First-principles data

formula	space group	case	functional	remark	cleavage energy E_cl [J/m2]
rhombohedral CdBr2	#166	2D form, 4 layers thick	rVV10	-	0.27
WMo2Se4Te2	Cm	sheet, 2 layers	r2SCAN+D3(BJ)	-	0.47
rhombohedral BaPbI	#166	2D form, 1-layer-thick film	r2SCAN+D3(BJ)	-	0.16
monoclinic MoSn4S10	#12	2D form, 2 layers thick	rVV10	-	0.37
monoclinic YInI6	#5	2D form, 2 layers thick	r2SCAN+D3(BJ)	-	0.18
NiNb2S6	C2/m	sheet, 2 layers	rVV10	-	0.45
tetragonal Pd5SnTe2	#139	2D form, 1-layer-thick film	rVV10	-	0.65
monoclinic Sb2SeTe2	#11	2D form, 2 layers thick	HSE06+D3	-	0.25
GaSF	Pnnm	sheet, 4 layers	PET-OMat-S+D3(BJ) (machine-learned potential)	-	0.36
monoclinic Sn2GeS2Se4	#12	2D form, 2 layers thick	rVV10	-	0.41
monoclinic PdBr3	#12	2D form, 2 layers thick	optB88-vdW	doubtful: the cells may differ in a second way, such as a distortion that only some of them made, so their differences needn't come from the stated change	0.35
NbMo2S5Se	Cm	sheet, 2 layers	r2SCAN+D3(BJ)	-	0.50